We ran r²SCAN on Rh2In9 (space group #14) and found that its DOS at EF is 0.30 per eV per atom. When Y5CTe4 (space group #79) is calculated with r²SCAN+rVV10, the DOS at EF is 0.60 per eV per atom. When LiLaEuS3 (space group #12) is calculated with r²SCAN, the DOS at EF is 0.27 per eV per atom. We ran r²SCAN on Pd2Cu2Sb (space group #166) and found that its DOS at EF is 0.34 per eV per atom.